Q: What does r²SCAN give for Ca2AgSi3 (space group Fmmm)?
A: The unit cell volume (Z = 8) is 1031 Å³ and the volume per atom is 21.47 Å³.

Q: What does GGA-PBE give for wurtzite ZnS (space group P63mc)?
A: The cell volume V (4 atoms) is 80.89 Å³.

Q: What does DFT-LDA give for Cd4SSeTe2 (space group C2/m)?
A: The unit cell volume is 377.9 Å³, the number of formula units Z is 2 and the volume per atom is 23.62 Å³.

Task: estimate the r2SCAN+U result for MnFe2O4 (space group Imma).
Answer: unit cell volume (Z = 4) 306.9 Å³ and volume per atom 10.96 Å³

Task: estimate the PET-MAD-S 1.6 (machine-learned potential) result for SrZn2F6 (space group C2/m).
Answer: volume of the unit cell 263.0 Å³, number of atoms in the cell 18 and volume per atom 14.61 Å³

Q: What does GGA-PBEsol give for NaLiTa2O6 (space group R3)?
A: The unit cell volume (hexagonal axes) is 339.6 Å³, the number of formula units Z is 3 and the volume per atom is 11.32 Å³.

Task: estimate the r2SCAN+U result for CrVO4-type TiPO4 (space group Cmcm).
Answer: unit cell volume 270.7 Å³, number of formula units Z 4 and volume per atom 11.28 Å³

Q: What does r²SCAN give for BaInIO6 (space group P312)?
A: The cell volume is 145.2 Å³ and the number of atoms in the cell is 9.

Task: estimate the DFT-LDA result for Cd3ZnSe4 (space group P3m1).
Answer: unit cell volume (8 atoms) 208.5 Å³

Q: What does r²SCAN give for Lu2U3O10 (space group P-1)?
A: The unit cell volume (Z = 1) is 190.2 Å³.

Task: estimate the r²SCAN result for Zr2Se (space group P4/nmm).
Answer: cell volume V (6 atoms) 129.6 Å³ and volume per atom 21.60 Å³

Q: What does SevenNet-l3i5 (machine-learned potential) give for InGa6N3As4 (space group R3m)?
A: The unit cell volume (hexagonal axes) is 791.9 Å³ and the number of formula units Z is 3.

Q: What does PET-OMAD-S (machine-learned potential) give for Tl2ClBr (space group R-3m)?
A: The unit cell volume (hexagonal axes) is 400.3 Å³, the number of formula units Z is 3 and the volume per atom is 33.36 Å³.

Task: estimate the r²SCAN result for Ba2Zn3Se5 (space group Cmcm).
Answer: conventional cell volume 1158 Å³ and number of formula units Z 4

Q: What does r²SCAN give for Ca3MgO4 (space group Pmmm)?
A: The unit cell volume (8 atoms) is 102.0 Å³.

Q: What does PET-MAD-S 1.6 (machine-learned potential) give for ZrAuLi2 (space group Pmm2) (remark: doubtful: it relaxed to a cell whose proportions differ from the given one's by over 8%)?
A: The cell volume V (4 atoms) is 73.37 Å³.